monoclinic HgCdS2 (C2/c); r2SCAN+rVV10; lowest optical vibration at Γ 27 cm⁻¹; highest vibration at Γ, with the longitudinal shift 365 cm⁻¹